First-principles data

Formula & Space group & Case & observed & Functional & Remark & Result \\
\hline
trigonal K$_3$TlCr$_2$O$_8$ & P$\bar{3}$m1 & - & - & r2SCAN+SOC & - & r2SCAN gap with the coupling 2.61 eV \\
hexagonal BaTaSe$_3$ (11$\bar{2}$0) surface & P6$_3$/mmc & - & - & r2SCAN+rVV10 & - & work function 3.97 eV \\
orthorhombic Cs$_2$PtTe$_2$ & Immm & - & - & HSE06 hybrid DFT & - & theoretical band gap 1.77 eV \\
hexagonal BaZnGe & P6$_3$/mmc & - & - & r2SCAN meta-GGA & - & colour CIELAB (L*) 68; colour CIELAB (a*) 11; colour CIELAB (b*) 2; colour CIELAB (C*) 11 \\
trigonal CaHgUBr$_6$ & P$\bar{3}$1c & - & - & r2SCAN+rVV10 shifted to the HSE06 gap & - & refractive index at 589 nm (across c) 1.93; refractive index at 589 nm (along c) 1.92 \\
monoclinic LiMnNpS$_4$ & C2/c & - & - & r2SCAN meta-GGA & - & mean electron mass 0.79 electron masses \\
Sc4TiAl5 & P4/mmm & - & - & r2SCAN meta-GGA & - & states at the Fermi level per eV per atom of its element (Sc 3d) 0.50; states at the Fermi level per eV per atom of its element (Ti 3d) 0.72; states at the Fermi level per eV per atom of its element (Al 3p) 0.088 \\
Mg2Ga3CrS8 & R-3m & - & - & r2SCAN meta-GGA & - & elastic constant (C11) 143 GPa; elastic constant (C12) 59.4 GPa; elastic constant (C13) 48.3 GPa; elastic constant (C33) 155 GPa; elastic constant (C44) 30.1 GPa; elastic constant (C14) 17.5 GPa \\
orthorhombic Pd$_9$AlIn$_2$ & Immm & +0.8% biaxial strain in the (001) plane & - & DFT (PBEsol) & - & volume 15.3 Å³ per atom \\
orthorhombic B$_6$P (boron subphosphide) & Pmna & - & B6P (R-3m): formation enthalpy = -129.7 kJ/mol (298 K, from white phosphorus; uncertainty up to 25 kcal/mol; assumed Debye temperature used, vapour equilibrium) & r2SCAN meta-GGA & - & energy of formation -0.12 eV per atom \\
arsenopyrite (iron arsenic sulfide) & - & fluorine at the sulfur position, in the growth that favours it most & - & r2SCAN with HSE06 band edges & - & formation energy with Fermi level at valence band top (charge +1) 1.73 eV; formation energy with Fermi level at valence band top (charge 0) 2.20 eV; formation energy with Fermi level at valence band top (charge -1) 3.48 eV; formation energy with Fermi level at valence band top (charge -2) 4.92 eV; formation energy with Fermi level at valence band top (charge -3) 6.59 eV \\
Ba3Hf2Se7 & I4/mmm & - & - & r2SCAN+rVV10 & has imaginary modes & most imaginary phonon frequency -47 cm-1; highest phonon frequency 282 cm-1; highest longitudinal phonon frequency at gamma 276 cm-1 \\
amorphous SiO2/largely crystalline HfO2 with an oxide layer of 75% V and 25% Sn & - & - & - & r2SCAN with HSE06's opening & a learned potential made the glass & theoretical slab gap 2.940 eV \\
beta-gallium oxide & - & beryllium at the gallium position adjacent to beryllium at the gallium position & - & HSE06 hybrid DFT & the host may rearrange around Be_Ga–Be_Ga(+2) & binding energy (positive if they attract) (Fermi level at the host's own trapped hole's level) 0.32 eV \\
Y2CoPdC & P4/mmm & - & - & HSE06 hybrid DFT & - & theoretical band gap 0.00 eV \\
amorphous titanium tantalum scandium zirconium oxide (Ta/(Ti+Ta+Sc+Zr) = 0.23, Sc/(Ti+Ta+Sc+Zr) = 0.1, Zr/(Ti+Ta+Sc+Zr) = 0.05) & - & - & - & r2SCAN+rVV10 & a learned potential made the glass; this method failed its lab check; its conductivities tend to be low & Allen-Feldman thermal conductivity (600 K) 1.17 W/(m K) \\
Pd6GaGe & I-42m & - & - & r2SCAN meta-GGA & - & quadrupole coupling size (Ge) 28.4 MHz; highest NQR line (Ge) 4.74 MHz \\
rhombohedral BaCaIrGa & R3m & - & - & PET-OMAD-S (machine-learned potential) & without LO-TO splitting & top optical phonon 222 cm⁻¹ \\
RhAs2 & P21/c & Si on As's site, site 4e at 0.16 0.13 0.82, in the growth that favours it most & - & r2SCAN with HSE06 band edges & - & formation energy with Fermi level in mid gap 0.57 eV \\
interfacial carbon impurity on silicon lattice sites, Y$_3$Si$_5$(0001) on Si(111) & - & 1.3×10¹⁴ per cm² & - & HSE06 hybrid DFT & another sort of site lies lower; an idealized interface; the same calculation in r2SCAN failed its lab check & segregation energy (from the interior of Si) -0.06 eV; segregation energy (from the interior of Y3Si5) -0.79 eV; partition energy (inside Y3Si5 less inside Si) 0.72 eV; shift of the electron barrier (doped less clean) 0.03 eV \\
rhombohedral PtO$_2$N$_2$ & R$\bar{3}$m & nitrogen vacancy defect & - & HSE06 hybrid DFT & - & transition level above valence band (+1/0) 0.49 eV; transition level below conduction band (+1/0) 2.86 eV \\
orthorhombic RbKAuBi & Pnma & - & - & r2SCAN+rVV10 & - & volume 36.2 Å³ per atom \\
trigonal CaAs$_2$O$_6$ & P$\bar{3}$1m & - & - & G0W0 from r2SCAN & - & electrons' onset of fast impact ionisation by G0W0 13.15 eV; theoretical band gap by G0W0, as the ionisation rates use it 6.66 eV; holes' onset of fast impact ionisation by G0W0 9.2 eV; lifetime of electrons 15 eV above the conduction bottom by G0W0 4.19 fs \\
monoclinic C$_7$H$_3$KN$_2$O$_6$ & C2/c & - & - & r2SCAN+rVV10 & - & distance to the next valence band 0.00 eV \\